Task: estimate the r2SCAN+rVV10 result for tetragonal Ba3NiO5 [No. 140].
Answer: unit cell volume 602.3 Å³ and number of formula units Z 4

Q: What does GGA-PBE give for orthorhombic Lu2In3Al3 [No. 25]?
A: The cell volume is 170.5 Å³, the number of atoms in the cell is 8 and the volume per atom is 21.32 Å³.

Q: What does r2SCAN+SOC give for Mo3GeSi5 [Imm2]?
A: The unit cell volume is 245.5 Å³ and the number of atoms in the cell is 18.

Task: estimate the GGA-PBEsol result for tetragonal Mg2TiCd [No. 123] (remark: not the ground state).
Answer: unit cell volume 77.04 Å³ and number of atoms in the cell 4

Task: estimate the r2SCAN0 result for rhombohedral BaHgHf7O16 [No. 146].
Answer: conventional cell volume (hexagonal axes, 75 atoms) 937.5 Å³ and volume per atom 12.50 Å³

Q: What does rev-vdW-DF2 give for tetragonal niobium nitride (NbN) [No. 109]?
A: The unit cell volume (Z = 4) is 88.04 Å³.

Task: estimate the GGA-PBE result for monoclinic PdNi3GeSi3 [No. 6].
Answer: unit-cell volume 106.9 Å³ and number of atoms in the cell 8

Q: What does mBEEF give for Zr3Ga3Al2 [Pmmm]?
A: The cell volume V (Z = 1) is 144.8 Å³ and the volume per atom is 18.10 Å³.